DFT results

- Al$_5$Rh$_4$Ir (P4/mmm, tetragonal), neutral missing rhodium atom (site 1 of 2), 40-atom cell, μ$_i$ = μ$_i$(pure element): r2SCAN+SOC formation energy 2.3 eV